Simulation summary

DFT-PBEsol run on Be4Zn4S7Se [P3m1, trigonal] finished: unit cell volume = 272.3 Å³, number of formula units Z = 1, volume per atom = 17.02 Å³
MACE-MPA-0 (machine-learned potential) run on Hf2Mo3N5 [I4/mmm] finished: unit cell volume (20 atoms) = 221.7 Å³
r2SCAN+D3(BJ)-ATM run on Ba2Pt2Zn [Immm, orthorhombic] finished: unit cell volume (Z = 2) = 256.0 Å³, volume per atom = 25.60 Å³
DFT (LDA) run on Li9NO3 [Pm-3m, cubic] finished: unit cell volume = 99.93 Å³, number of formula units Z = 1, volume per atom = 7.687 Å³
r2SCAN+D4 run on ScHfPt2GeAs [P21/m] finished: unit cell volume = 201.5 Å³, number of atoms in the cell = 12
r2SCAN+rVV10 run on BaIn4Se7 [Pc] finished: unit cell volume (Z = 2) = 732.2 Å³, volume per atom = 30.51 Å³
PET-OMAD-S (machine-learned potential) run on TaWN2 [Cmc21, orthorhombic] finished: unit cell volume = 166.1 Å³, number of formula units Z = 4
DFT-PBE run on Pt3NiGeSi3 [Pm, monoclinic] finished: unit cell volume (Z = 1) = 119.9 Å³
optB88-vdW run on Cd3SSe2 [I4/mmm, tetragonal] finished: unit cell volume (12 atoms) = 269.2 Å³
DFT (r2SCAN) run on La2Pd6Si3 [P-62m, hexagonal] finished: unit cell volume (Z = 1) = 205.8 Å³
DFT (r2SCAN) run on CuSn [P4/mmm] finished: unit cell volume = 36.80 Å³, number of formula units Z = 1
r2SCAN+rVV10 run on CaIrPtO6 [P312, trigonal] finished: unit cell volume (9 atoms) = 114.5 Å³, volume per atom = 12.72 Å³
DFT-PBEsol run on Sc6Si2C [Fm-3m, cubic] finished: unit cell volume (36 atoms) = 651.8 Å³
DFT (LDA) run on SnHg3ZnTe5 [R3m, rhombohedral] finished: unit cell volume (hexagonal axes) = 1028 Å³, number of formula units Z = 3
MACE-MPA-0 (machine-learned potential) run on ThB2C [R-3m, rhombohedral] finished: unit cell volume (hexagonal axes) = 451.1 Å³, number of formula units Z = 9
r2SCAN+rVV10 run on Gd2Te5 [Cmcm, orthorhombic] finished: unit cell volume (28 atoms) = 835.5 Å³
DFT-PBEsol run on C11b WSi2 finished: unit cell volume = 80.09 Å³, number of atoms in the cell = 6
DFT (r2SCAN) run on LuCr4Al8 [I4/mmm, tetragonal] finished: unit cell volume = 415.2 Å³, number of formula units Z = 2
PET-OMAD-S (machine-learned potential) run on ScTaZnAs [Pmmn, orthorhombic] finished: unit cell volume (8 atoms) = 145.3 Å³
DFT-PBEsol run on Ga3AlBAs5 [Imm2, orthorhombic] finished: unit cell volume (20 atoms) = 414.4 Å³
PET-OMat-S (machine-learned potential) run on Mn3NiN [Pm-3m] finished: unit cell volume = 56.72 Å³, number of formula units Z = 1, volume per atom = 11.34 Å³
DFT (r2SCAN) run on W2FePt [P4/mmm, tetragonal] finished: unit cell volume = 58.24 Å³, number of atoms in the cell = 4
MACE-MPA-0 (machine-learned potential) run on Ba10SrLa [I4/mmm, tetragonal] finished: unit cell volume (Z = 2) = 1403 Å³
r2SCAN+rVV10 run on ZrIBr [P21/m, monoclinic] finished: unit cell volume (Z = 2) = 173.2 Å³, volume per atom = 28.87 Å³